r²SCAN+rVV10 predicts that InSb2Se in R3m has a ρλ product along the least favorable axis of 24.0 ×10⁻¹⁶ Ω m².

DFT (r2SCAN) gives W₂Ir₃B₅ in Imm2 a ρλ product along the least favorable axis of 20.2 ×10⁻¹⁶ Ω m².

DFT (r2SCAN) predicts that Pd₃Au₃Ga₂ in P6̄2m has a ρλ product along the least favorable axis of 11.1 ×10⁻¹⁶ Ω m².

DFT (r2SCAN) predicts that Sc₅SbSe₅ in C2/m has a ρλ product along the least favorable axis of 28.4 ×10⁻¹⁶ Ω m².

DFT (r2SCAN) gives TiCrP in P6̄2m a ρλ product along the least favorable axis of 40.4 ×10⁻¹⁶ Ω m² and a spin polarisation of the current of -42 %.

DFT (r2SCAN) predicts that Sc₄Ni₂PdIn in R3̄m has a ρλ product along the least favorable axis of 16.9 ×10⁻¹⁶ Ω m².

DFT (r2SCAN) gives U2Ir2Sn in P4/mbm a ρλ product along the least favorable axis of 27.3 ×10⁻¹⁶ Ω m².

DFT (r2SCAN) gives Hf₄AuZn in P4/mmm a ρλ product along the least favorable axis of 26.9 ×10⁻¹⁶ Ω m².

DFT (r2SCAN) predicts that BaCu₂Ga in Pmmn has a ρλ product along the least favorable axis of 38.3 ×10⁻¹⁶ Ω m².

DFT (r2SCAN) predicts that Ni₂Pt₆Au in C2/m has a ρλ product along the least favorable axis of 52.5 ×10⁻¹⁶ Ω m².

r²SCAN+rVV10 gives TaRuS4 in Amm2 a ρλ product along the least favorable axis of 357 ×10⁻¹⁶ Ω m².

DFT (r2SCAN) predicts that Sr3Au2Zn9 in Immm has a ρλ product along the least favorable axis of 22.6 ×10⁻¹⁶ Ω m².